With BEEF-vdW, we obtain for monoclinic ordered CoSi0.75Ge0.25 (Cm, No. 8) a unit cell volume (16 atoms) of 197.2 Å³.
With DFT (PBEsol), we obtain for Li2Er8H8S9 (R-3m) a unit cell volume (hexagonal axes) of 1138 Å³, a number of atoms in the cell of 81 and a volume per atom of 14.05 Å³.
Calculations on tetragonal Co2RbAs2 (I4/mmm, No. 139) with DFT (r2SCAN) yield a unit cell volume of 202.0 Å³ and a number of atoms in the cell of 10.
With SG4, we obtain for tetragonal CaSO4 (I4_1/amd, No. 141) a unit cell volume of 298.0 Å³, a number of atoms in the cell of 24 and a volume per atom of 12.42 Å³.